DFT results

KCO2N6 in P-1 | r²SCAN | hole mass (at 6° from [101]): 1.6 m_e | hole mass (at 29° from a): 3.9 m_e
Mn(SO4)2 in No. 146 | r²SCAN+U | hole mass (in the ab plane): 9.5 m_e | hole mass (along c): 9.1 m_e
LuBiCd2O6 in No. 148 | r²SCAN | hole mass (in the ab plane): 2.6 m_e | hole mass (along c): 7.3 m_e
Na5ReN4 in No. 59 | r²SCAN | hole mass (along c): 2.6 m_e | hole mass (along a): 2.7 m_e | hole mass (along b): 4.6 m_e
CeCo(PO4)2 in No. 12 | r²SCAN+U | hole mass (at 12° from c): 5.3 m_e | hole mass (at 12° from the normal to the bc plane): 9.9 m_e | hole mass (along b): 22 m_e
CrSbF10 in No. 14 | r²SCAN+U+rVV10 | hole mass (at 20° from [101]): 24 m_e | hole mass (along b): 31 m_e
Rb2LaNpS4 in No. 10 | r²SCAN+rVV10 | hole mass (along b): 1.7 m_e | hole mass (along [101]): 3.0 m_e
HoAgSe2 in No. 109 | r²SCAN | hole mass (in the ab plane): 0.34 m_e | hole mass (along c): 3.3 m_e
HgHfSe2 in R-3m | r²SCAN+rVV10 | hole mass (in the ab plane): 0.36 m_e | hole mass (along c): 0.27 m_e
FeRhF6 in P-31c | r²SCAN+U | hole mass (in the ab plane): 31 m_e | hole mass (along c): 3.1 m_e
CsCaP3O9 in No. 62 | r²SCAN | hole mass (along b): 2.2 m_e
CaBi2S4 in R-3m | r²SCAN+rVV10 | hole mass (in the ab plane): 0.93 m_e | hole mass (along c): 2.3 m_e
Na3Mn2InS6 in No. 2 | r²SCAN | hole mass (at 25° from the normal to the bc plane): 1.3 m_e | hole mass (at 15° from [01−1]): 3.4 m_e | hole mass (at 13° from [110]): 8.0 m_e
C4H20B6N2O14 in No. 2 | r²SCAN+rVV10 | hole mass (at 28° from a): 9.5 m_e | hole mass (at 26° from [11−1]): 25 m_e | hole mass (at 18° from [011]): 48 m_e
C44H30N4 in No. 2 | r²SCAN+rVV10 | hole mass (at 4° from [10−1]): 3.6 m_e | hole mass (at 21° from the normal to the bc plane): 10 m_e | hole mass (at 5° from b): 40 m_e
KCm2NbO6 in No. 12 | r²SCAN | hole mass (along b): 1.7 m_e
FeAmTeO6 in No. 163 | r²SCAN+U | hole mass (in the ab plane): 16 m_e | hole mass (along c): 11 m_e
Ca2CuO3 in No. 71 | r²SCAN | hole mass (along b): 0.30 m_e | hole mass (along c): 3.0 m_e | hole mass (along a): 29 m_e
AgVP2Se6 in P1 | r²SCAN+rVV10 | hole mass (at 21° from b): 0.71 m_e | hole mass (at 17° from c): 1.2 m_e | hole mass (at 21° from the normal to the bc plane): 3.3 m_e
CsPuCl6 in No. 163 | r²SCAN+rVV10 | hole mass (in the ab plane): 22 m_e | hole mass (along c): 7.4 m_e
BiGaRh2S6 in P21/m | r²SCAN | hole mass (at 9° from the normal to the bc plane): 0.70 m_e | hole mass (along b): 1.7 m_e | hole mass (at 9° from c): 3.1 m_e
LiNi(SO4)F in P-1 | r²SCAN+U | hole mass (at 18° from the normal to the bc plane): 4.4 m_e | hole mass (at 14° from b): 7.7 m_e | hole mass (at 18° from c): 13 m_e
ZnInPS in No. 160 | r²SCAN | hole mass (in the ab plane): 0.35 m_e | hole mass (along c): 2.4 m_e
Cs2NaMo3F12 in No. 166 | r²SCAN+U | hole mass (in the ab plane): 5.0 m_e | hole mass (along c): 36 m_e
CdGeIrO6 in P-31c | r²SCAN | hole mass (in the ab plane): 3.5 m_e | hole mass (along c): 3.4 m_e
Zr2ON2 in No. 1 | r²SCAN | hole mass (at 16° from [1−10]): 1.5 m_e | hole mass (at 16° from the normal to the ab plane): 1.6 m_e | hole mass (at 4° from [110]): 4.4 m_e
RbTlSiS3 in No. 12 | r²SCAN+rVV10 | hole mass (along b): 0.54 m_e | hole mass (at 17° from c): 2.1 m_e | hole mass (at 17° from the normal to the bc plane): 2.8 m_e
AgS2O6Cl2 in No. 2 | r²SCAN+rVV10 | hole mass (at 5° from the normal to the ac plane): 2.8 m_e | hole mass (at 5° from a): 6.2 m_e | hole mass (at 4° from the normal to the ab plane): 30 m_e
Fr2LiAs in No. 63 | r²SCAN+rVV10 | hole mass (along a): 1.6 m_e | hole mass (along c): 2.2 m_e | hole mass (along b): 5.0 m_e
SrMgI4 in No. 10 | r²SCAN+rVV10 | hole mass (at 2° from the normal to the bc plane): 0.43 m_e | hole mass (at 2° from c): 2.1 m_e | hole mass (along b): 3.1 m_e
LiNdTiO4 in No. 129 | r²SCAN | hole mass (in the ab plane): 2.8 m_e | hole mass (along c): 23 m_e
KGeH3 in P21/m | r²SCAN | hole mass (along [10−1]): 0.72 m_e | hole mass (at 21° from [101]): 1.9 m_e | hole mass (along b): 2.2 m_e